crystal, symmetry, system, method, result
Tl6TeS2, P31m, -, r²SCAN+rVV10, energy above the ground-state hull 7 meV/atom; crystal binding energy relative to isolated atoms 2.92 eV atom⁻¹; D_calc 8.52 g/cm³; formation enthalpy with spin-orbit coupling -0.319 eV atom⁻¹
Ca2MoF8, C2/m, at 300 K, r²SCAN+U, median mean free path of heat carriers 15 nm; median vg of heat-carrying phonons 2.5 km/s; τ_median of heat-conducting phonons 4.4 ps